According to r2SCAN, NdCdPO (space group R-3m) has an electron density of states mass of 2.8 m_e, an effective density of conduction states at 300 K of 1.2e+20 per cm³, a distance to the next conduction band of 0.55 eV, a hole mass of 0.50 m_e, a hole density of states mass of 1.2 m_e and an effective density of valence states at 300 K of 3.2e+19 per cm³.

According to r²SCAN+rVV10 with HSE06 band edges, the SrTiO$_{3}$(100)/MgO(100) interface has a valence offset (film less substrate) of -0.425 eV and a conduction offset (film less substrate) of -3.78 eV. Experiment gives the interface of MgO with SrTiO3 a valence band offset of 0 eV (in size).

At the r2SCAN level, monoclinic Zr$_{2}$RhGa$_{3}$ (space group Cm, monoclinic) shows a resistivity times mean free path along worst axis of 22.0 ×10⁻¹⁶ Ω m².

At the r2SCAN level, hexagonal Hf$_{6}$AuSn$_{2}$ (space group P$\bar{6}$2m, hexagonal) shows an interband ε2 (0.5 eV) of 52, an interband ε2 (0.75 eV) of 26, an interband ε2 (1 eV) of 25, an interband ε2 (1.25 eV) of 20, an interband ε2 (1.5 eV) of 25 and an interband ε2 (2 eV) of 22.

At the r²SCAN+rVV10 level, amorphous Si40Se60 (remark: a learned potential made the glass) shows a density of 3.20 g/cm³.

At the HSE06 level, rhombohedral FeV$_{6}$Sb$_{3}$O$_{24}$ (space group R3, rhombohedral) shows a calculated least direct gap of 3.83 eV and a calculated band gap with spin-orbit coupling of 3.73 eV.

At the r2SCAN level, orthorhombic Ca$_{2}$CoRh$_{2}$Ir$_{2}$B$_{4}$ (space group Fmmm, orthorhombic) shows a states at the Fermi level per eV per atom of its element (Ca 3d) of 0.14, a states at the Fermi level per eV per atom of its element (Co 3d) of 0.81, a states at the Fermi level per eV per atom of its element (Rh 4d) of 0.40, a states at the Fermi level per eV per atom of its element (Ir 5d) of 0.27 and a states at the Fermi level per eV per atom of its element (B 2p) of 0.22.

At the r2SCAN level, monoclinic Fe$_{3}$Co$_{2}$Ir$_{4}$ (space group C2/m, monoclinic) shows a field gradient Vzz (Co) of -3.32 ×10²¹ V/m², a quadrupole coupling size (Co) of 33.7 MHz and a highest NQR line (Co) of 7.15 MHz.